Calculated properties

Ge3 Si13 (P1) by DFT-r2SCAN (remark: signs depend on the cell's orientation) => electro-optical coefficient r33 0.02 pm/V, electro-optical coefficient r22 0.01 pm/V, electro-optical coefficient r11 -0.01 pm/V, electro-optical coefficient r43 0.01 pm/V, electro-optical coefficient r32 0.01 pm/V, electro-optical coefficient r13 0.00 pm/V